Calculated properties

Task: estimate the HSE06+BSE result for double perovskite LiLa2TaO6 (remark: doubtful).
Answer: binding energy of the lowest Q = 0 exciton 0.854 eV, first bright exciton energy E_X 4.991 eV and refractive index at 589 nm including excitonic effects 2.179

Task: estimate the HSE06+BSE result for Ca2HgF6 in Immm.
Answer: binding energy of the lowest Q = 0 exciton 1.698 eV and refractive index at 589 nm including excitonic effects 1.656